{"formula": "NpPt3", "sg": "P63/mmc", "xc": "r2SCAN", "sizes of spin moments (with spin-orbit coupling, Np) [μB]": 2.83, "net spin moment (with spin-orbit coupling) [μB per formula unit]": 0.07}
{"formula": "YAm4O9", "sg": "Imm2", "xc": "r2SCAN", "sizes of spin moments (with spin-orbit coupling, Am) [μB]": 4.68, "net spin moment (with spin-orbit coupling) [μB per formula unit]": 20.36}